DFT results

r²SCAN+rVV10 predicts that BaSe3 (barium triselenide) (P4mm, No. 99) has a NN Se–Se separation of 2.65 Å and a first-neighbor distance r(Ba–Se) of 3.37 Å.
r2SCAN gives SrCaNF (R3m) a first-neighbor distance r(Ca–N) of 2.41 Å, a first-neighbor distance r(Sr–N) of 2.51 Å and a first-neighbor distance r(Ca–F) of 2.63 Å.
r2SCAN predicts that Ag5Au6Zn (Cmmm, No. 65) has a first-neighbor distance r(Au–Zn) of 2.83 Å, a first-neighbor distance r(Ag–Au) of 2.84 Å and a NN Ag–Ag separation of 2.89 Å.
r2SCAN predicts that Ti4NbB6 (Cmmm) has a NN B–B separation of 1.79 Å, a first-neighbor distance r(Ti–B) of 2.33 Å and a first-neighbor distance r(Nb–B) of 2.42 Å.
r2SCAN gives Ca3Al2Si3 (Cmcm) a NN Si–Si separation of 2.33 Å, a first-neighbor distance r(Al–Si) of 2.48 Å and a first-neighbor distance r(Ca–Si) of 3.06 Å.
r²SCAN+rVV10 gives KAcTe2 (P63/mmc) a first-neighbor distance r(Ac–Te) of 3.34 Å and a first-neighbor distance r(K–Te) of 3.58 Å.
r2SCAN gives Er2Mo2C3 (C2/m) a first-neighbor distance r(Mo–C) of 2.05 Å and a first-neighbor distance r(Er–C) of 2.41 Å.
r2SCAN predicts that LiIrAl2 (Fm-3m, No. 225) has a first-neighbor distance r(Ir–Al) of 2.60 Å and a first-neighbor distance r(Li–Al) of 2.60 Å.
r²SCAN+U+rVV10 predicts that In2VBr6 (R3, No. 146) has a first-neighbor distance r(V–Br) of 2.64 Å and a first-neighbor distance r(In–Br) of 2.69 Å.
r2SCAN gives Y2SnSi2 (P4/mbm, No. 127) a NN Si–Si separation of 2.36 Å, a first-neighbor distance r(Sn–Si) of 2.94 Å and a first-neighbor distance r(Y–Si) of 2.98 Å.
r²SCAN+U predicts that KAgPuBr5 (C2/c, No. 15) has a first-neighbor distance r(Ag–Br) of 2.67 Å, a first-neighbor distance r(Pu–Br) of 2.87 Å and a first-neighbor distance r(K–Br) of 3.27 Å.
r2SCAN predicts that Zr2CoAg (P4/mmm, No. 123) has a first-neighbor distance r(Zr–Co) of 2.77 Å and a first-neighbor distance r(Zr–Ag) of 3.02 Å.
r2SCAN predicts that CrMn2GeN (I4/mcm, No. 140) has a first-neighbor distance r(Mn–N) of 2.00 Å, a first-neighbor distance r(Cr–N) of 2.04 Å and a first-neighbor distance r(Mn–Ge) of 2.63 Å.
r2SCAN predicts that LaYRu2Si2 (P4mm, No. 99) has a first-neighbor distance r(Ru–Si) of 2.42 Å, a first-neighbor distance r(Y–Ru) of 2.93 Å and a first-neighbor distance r(La–Ru) of 3.12 Å.
r²SCAN+rVV10 predicts that Cs5NbS4Br2 (Amm2) has a first-neighbor distance r(Nb–S) of 2.28 Å, a first-neighbor distance r(Cs–S) of 3.38 Å and a first-neighbor distance r(Cs–Br) of 3.51 Å.
r²SCAN+rVV10 gives CuInBr4 (P-42c) a first-neighbor distance r(Cu–Br) of 2.43 Å and a first-neighbor distance r(In–Br) of 2.54 Å.